Simulation summary

1. alpha-zinc metaphosphate (C2/c, #15), substitutional chlorine impurity at the oxygen site, site 8f at 0.15 0.26 0.19, in the growth that favours it most: r2SCAN with HSE06 band edges defect formation energy at mid-gap 1.63 eV
2. 312 MAX phase Ti3GeC2: revTPSS (remark: without LO-TO splitting) highest optical phonon frequency at Γ 676 cm⁻¹; vs observed: highest zone-centre phonon 664 cm⁻¹ (highest Raman-active mode, A1g, Raman spectroscopy)
3. SrPd (Cmcm): r2SCAN+rVV10 magnetization M 0.00 Bohr magnetons per atom
4. MgZr3N (Pmmm, #47), at 12 GPa: MACE-MPA-0 (machine-learned potential) (remark: without LO-TO splitting) highest optical phonon frequency at Γ 515 cm⁻¹
5. TaRuSe4 (Pmn2_1, #31), 99Ru Mössbauer resonance: r2SCAN+rVV10 ⟨δ⟩ relative to Ru metal -0.43 mm/s
6. Ru3Si (P4/mmm, #123), 99Ru Mössbauer resonance: r2SCAN meta-GGA ⟨δ⟩ relative to Ru metal -0.18 mm/s
7. CASN (CaAlSiN3) (P2_1, #4), holes: r2SCAN+SOC maximum power factor divided by relaxation time at 300 K 10 ×10¹⁰ W/(m K² s), maximum power factor divided by relaxation time at 600 K 23 ×10¹⁰ W/(m K² s), maximum power factor divided by relaxation time at 900 K 34 ×10¹⁰ W/(m K² s)
8. AmClF2 (Cmcm, #63): r2SCAN meta-GGA distance to the convex hull 0.0 meV per atom, cohesive energy E_c 4.80 eV atom⁻¹, ρ_calc 7.50 g cm⁻³, heat of formation with spin-orbit effects included -3.488 eV atom⁻¹
9. Cr4RuIr3 (I4/mmm, #139): r2SCAN meta-GGA electronic density of states at the Fermi level N(E_F) 1.23 per eV per atom
10. Ba3Ge6O9N4 (P3, #143): r2SCAN meta-GGA root-mean-square displacement of barium along the c axis at 298 K 0.105 Å, root-mean-square displacement of barium perpendicular to the c axis at 298 K 0.095 Å, root-mean-square displacement of germanium along the c axis at 298 K 0.082 Å, root-mean-square displacement of germanium perpendicular to the c axis at 298 K 0.068 Å, root-mean-square displacement of oxygen along the c axis at 298 K 0.104 Å, root-mean-square displacement of oxygen perpendicular to the c axis at 298 K 0.107 Å
11. ScRhTe (F-43m, #216): r2SCAN meta-GGA formation energy per atom -1.20 eV atom⁻¹
12. BaGe2P2 (P4_2mc, #105), phosphorus-site vacancy: r2SCAN with HSE06 band edges (+1/0) thermodynamic transition level above the valence band edge 0.55 eV, (+1/0) thermodynamic transition level below the conduction band edge 0.70 eV